DFT results

Q: What does r2SCAN give for the Pd 3d photoelectron line of PdNi<sub>3</sub>Si<sub>4</sub> (P2<sub>1</sub>/m, no. 11) (reference: palladium, in space group 225)?
A: The binding energy relative to the Fermi level is 337.81 eV, the core-level shift is 2.73 eV, the initial-state component of the XPS chemical shift is 2.01 eV and the final-state contribution to the core-level shift is 0.72 eV.

Task: estimate the r2SCAN result for the (310) surface of RaNbO3 (Pm-3m).
Answer: E<sub>vac</sub> − E<sub>F</sub> 2.18 eV

Q: What does r2SCAN give for Ti<sub>2</sub>Bi<sub>2</sub>O<sub>7</sub> (I-42d, no. 122)?
A: The high-frequency dielectric constant ε<sub>∞</sub> (r2SCAN) is 6.86.

Task: estimate the r2SCAN result for Hf<sub>5</sub>Ge<sub>3</sub>P (P6<sub>3</sub>/mcm, no. 193).
Answer: ω<sub>p</sub> 3.23 eV, rms electron group velocity at E<sub>F</sub> 4.63 ×10⁵ m/s, interconnect figure of merit ρλ 22.5 ×10⁻¹⁶ Ω m², lowest free-carrier plasma energy 2.71 eV, highest plasma frequency ω<sub>p</sub> in any direction 4.08 eV and figure of merit ρλ along the optimal transport axis 14.8 ×10⁻¹⁶ Ω m²

Task: estimate the PBEsol result for AlAgHg<sub>2</sub>Te<sub>4</sub> (I-42m, no. 121).
Answer: ΔH<sub>f</sub> -0.22 eV/atom

When LaB6 (Pm-3m) is measured, the formation enthalpy is -400 kJ/mol (cubic hexaboride).
Task: estimate the r2SCAN+rVV10 result for LaB<sub>6</sub> (Pm-3m, no. 221).
Answer: ΔH<sub>f</sub> -0.63 eV/atom

Q: What does the study of doping limits (r2SCAN, against HSE06's band edges) give for zincblende BeTe?
A: The VBM-referenced Fermi energy at the hole-doping limit is -0.96 eV and the n-type pinning energy below the CBM is 0.62 eV.

Task: estimate the MACE-MPA-0 (machine-learned potential) result for Sn<sub>2</sub>TiMnGd (I-4m2, no. 119) (remark: not the ground state).
Answer: ΔH<sub>f</sub> -0.33 eV/atom

Task: estimate the r2SCAN+rVV10 result for InTaS2 (P63/mmc).
Answer: partial DOS of In 5s states at E<sub>F</sub> per eV and In atom 0.051, partial DOS of In 5p states at E<sub>F</sub> per eV and In atom 0.38, partial DOS of Ta 5d states at E<sub>F</sub> per eV and Ta atom 0.65 and partial DOS of S 3p states at E<sub>F</sub> per eV and S atom 0.14

Task: estimate the r2SCAN result for Pt<sub>3</sub>IrGe<sub>4</sub> (Pm, no. 6).
Answer: small-sphere absorption in water over the 400–700 nm range 10 μm²/μm³ and small-sphere absorption in water over the 700–1350 nm range 4.4 μm²/μm³

Task: estimate the PBEsol result for Sc<sub>3</sub>Ge<sub>4</sub> (Cmcm, no. 63).
Answer: ΔH<sub>f</sub> -0.78 eV/atom

Task: estimate the HSE06 result for Al<sub>2</sub>ZnSiAs<sub>4</sub> (I-42m, no. 121).
Answer: calculated minimum vertical gap between the valence and conduction bands 1.94 eV and calculated E<sub>gap</sub> with SO coupling 1.86 eV

Task: estimate the r2SCAN+rVV10 result for C<sub>18</sub>H<sub>15</sub>ClN<sub>2</sub>O<sub>2</sub>S (P-1, no. 2).
Answer: Cl quadrupolar coupling magnitude 69.2 MHz and position of the highest-frequency peak in the chlorine NQR spectrum 34.7 MHz

Task: estimate the r2SCAN result for SnCa<sub>2</sub>O<sub>4</sub> (Pbam, no. 55).
Answer: density ρ 4.79 g/cc, energy relative to competing phases -28 meV per atom and cohesive energy (E<sub>coh</sub>) 5.40 eV/atom

Task: estimate the r2SCAN + SOC result for rhombohedral B4C (R-3m).
Answer: intrinsic electron or hole concentration at 900 K 9.9e+15 per cm³

Q: What does r2SCAN give for Hf2AuC (R-3m)?
A: The interband contribution to ε<sub>2</sub> at 3 eV is 8.1 and the interband contribution to ε<sub>2</sub> at 5 eV is 6.9.